DFT results

BaO4H2 (space group Pccn) by r²SCAN -> formation energy -1.20 eV per atom